DFT results

compound  method  remark  barrier height for electrons going from the substrate to the film [eV]
pyrite-type PtAs2(100)/tetragonal SrS2(001)  r²SCAN+rVV10 with HSE06 band edges  -  -2.20
cubic InAs(110)/chalcopyrite CuAlTe2(110)  hybrid DFT (HSE06)  this method missed its lab check  -1.86
tetragonal CuInS2(110)/cubic AlAs(110)  hybrid DFT (HSE06)  this method missed its lab check  -0.92